[RPBE] Ti2Ni-type Mg₂Pd, (111) surface: RPBE adsorption energy of O = -1.33 eV, CO adsorption energy (RPBE) = -0.38 eV, energy of adsorption of O minus that of CO using the Hammer–Hansen–Nørskov revised PBE (RPBE) functional = -0.95 eV
[RPBE] SmRh₂Ge₂ (P4/nmm), (112) surface: RPBE adsorption energy of O = -0.30 eV, CO adsorption energy (RPBE) = -1.48 eV, energy of adsorption of O minus that of CO using the Hammer–Hansen–Nørskov revised PBE (RPBE) functional = 1.18 eV